[HSE06 + spin-orbit coupling] monoclinic Sr6Cu(CN2)2N3 (P2_1/c, monoclinic), p-type carriers (remark: The holes are so heavy that they may hop rather than move in bands, which the calculation assumes): (S²σ/τ)_max at T = 300 K = 9.0 ×10¹⁰ W/(m K² s), (S²σ/τ)_max at T = 600 K = 8.8 ×10¹⁰ W/(m K² s), (S²σ/τ)_max at T = 900 K = 8.8 ×10¹⁰ W/(m K² s)
[HSE06 + spin-orbit coupling] tetragonal ZnIn2SnSb4 (I-42m, tetragonal), p-type carriers: (S²σ/τ)_max at T = 300 K = 4.0 ×10¹⁰ W/(m K² s), (S²σ/τ)_max at T = 600 K = 12 ×10¹⁰ W/(m K² s), (S²σ/τ)_max at T = 900 K = 26 ×10¹⁰ W/(m K² s)
[r²SCAN + spin-orbit coupling] trigonal Ge2As2Te5 (P-3m1, trigonal), p-type carriers (remark: The undoped crystal's own electrons and holes change the coefficient by 10 μV/K or more up to 10¹⁸ per cm³ at 300 K, up to 10¹⁹ at 600 K and up to 10²⁰ at 900 K, and the second set's often at heavier doping and lower temperature too. Those values hang on the gap, and on giving electrons and holes the same relaxation time. r2SCAN usually makes a gap too narrow. HSE06 gives these bands a gap of 0.37 eV): (S²σ/τ)_max at T = 300 K = 33 ×10¹⁰ W/(m K² s), (S²σ/τ)_max at T = 600 K = 68 ×10¹⁰ W/(m K² s), (S²σ/τ)_max at T = 900 K = 80 ×10¹⁰ W/(m K² s)
[r²SCAN + spin-orbit coupling] ZnAl2GeN4 (I-42m), electrons: (S²σ/τ)_max at T = 300 K = 2.2 ×10¹⁰ W/(m K² s), (S²σ/τ)_max at T = 600 K = 6.0 ×10¹⁰ W/(m K² s), (S²σ/τ)_max at T = 900 K = 12 ×10¹⁰ W/(m K² s)
[r²SCAN + spin-orbit coupling] Ba3Ge6O12N2 (P-3), holes: (S²σ/τ)_max at T = 300 K = 10 ×10¹⁰ W/(m K² s), (S²σ/τ)_max at T = 600 K = 13 ×10¹⁰ W/(m K² s), (S²σ/τ)_max at T = 900 K = 13 ×10¹⁰ W/(m K² s)
[HSE06 + spin-orbit coupling] orthorhombic Y2Se2S (Cmcm, orthorhombic), CB electrons: (S²σ/τ)_max at T = 300 K = 3.2 ×10¹⁰ W/(m K² s), (S²σ/τ)_max at T = 600 K = 9.0 ×10¹⁰ W/(m K² s), (S²σ/τ)_max at T = 900 K = 16 ×10¹⁰ W/(m K² s)
[r²SCAN + spin-orbit coupling] rhombohedral BiGa3(BO3)4 (R32, rhombohedral), p-type carriers: (S²σ/τ)_max at T = 300 K = 11 ×10¹⁰ W/(m K² s), (S²σ/τ)_max at T = 600 K = 21 ×10¹⁰ W/(m K² s), (S²σ/τ)_max at T = 900 K = 27 ×10¹⁰ W/(m K² s)
[r²SCAN + spin-orbit coupling] KSc2F7 (Cmmm), holes (remark: The holes are so heavy that they may hop rather than move in bands, which the calculation assumes): (S²σ/τ)_max at T = 300 K = 18 ×10¹⁰ W/(m K² s), (S²σ/τ)_max at T = 600 K = 20 ×10¹⁰ W/(m K² s), (S²σ/τ)_max at T = 900 K = 21 ×10¹⁰ W/(m K² s)
[HSE06 + spin-orbit coupling] cubic Rb2KRhF6 (Fm-3m, cubic), p-type carriers (remark: The holes are so heavy that they may hop rather than move in bands, which the calculation assumes): (S²σ/τ)_max at T = 300 K = 1.8 ×10¹⁰ W/(m K² s), (S²σ/τ)_max at T = 600 K = 1.2 ×10¹⁰ W/(m K² s), (S²σ/τ)_max at T = 900 K = 1.1 ×10¹⁰ W/(m K² s)
[r²SCAN + spin-orbit coupling] monoclinic Zn2P2S6 (C2/m, monoclinic), p-type carriers: (S²σ/τ)_max at T = 300 K = 13 ×10¹⁰ W/(m K² s), (S²σ/τ)_max at T = 600 K = 29 ×10¹⁰ W/(m K² s), (S²σ/τ)_max at T = 900 K = 41 ×10¹⁰ W/(m K² s)
[HSE06 + spin-orbit coupling] orthorhombic WTe2 (Pmn2_1, orthorhombic), CB electrons: (S²σ/τ)_max at T = 300 K = 5.6 ×10¹⁰ W/(m K² s), (S²σ/τ)_max at T = 600 K = 16 ×10¹⁰ W/(m K² s), (S²σ/τ)_max at T = 900 K = 25 ×10¹⁰ W/(m K² s)
[r²SCAN + spin-orbit coupling] RbSr2Nb3O10 (P4/mmm), holes: (S²σ/τ)_max at T = 300 K = 20 ×10¹⁰ W/(m K² s), (S²σ/τ)_max at T = 600 K = 36 ×10¹⁰ W/(m K² s), (S²σ/τ)_max at T = 900 K = 46 ×10¹⁰ W/(m K² s)
[r²SCAN + spin-orbit coupling] triclinic SrBi2B4O10 (P-1, triclinic), CB electrons (remark: The electrons are so heavy that they may hop rather than move in bands, which the calculation assumes): (S²σ/τ)_max at T = 300 K = 3.9 ×10¹⁰ W/(m K² s), (S²σ/τ)_max at T = 600 K = 3.1 ×10¹⁰ W/(m K² s), (S²σ/τ)_max at T = 900 K = 2.9 ×10¹⁰ W/(m K² s)
[r²SCAN + spin-orbit coupling] monoclinic Ca2Ti2SnO8 (C2/m, monoclinic), p-type carriers: (S²σ/τ)_max at T = 300 K = 21 ×10¹⁰ W/(m K² s), (S²σ/τ)_max at T = 600 K = 29 ×10¹⁰ W/(m K² s), (S²σ/τ)_max at T = 900 K = 30 ×10¹⁰ W/(m K² s)
[HSE06 + spin-orbit coupling] AgSCN (C2/c), holes: (S²σ/τ)_max at T = 300 K = 7.3 ×10¹⁰ W/(m K² s), (S²σ/τ)_max at T = 600 K = 17 ×10¹⁰ W/(m K² s), (S²σ/τ)_max at T = 900 K = 25 ×10¹⁰ W/(m K² s)
[HSE06 + spin-orbit coupling] Cd2ZnTe2Se (Cmc21), holes: max. power factor/τ (Seebeck magnitude ≥ 100 μV/K, T = 300 K) = 4.4 ×10¹⁰ W/(m K² s)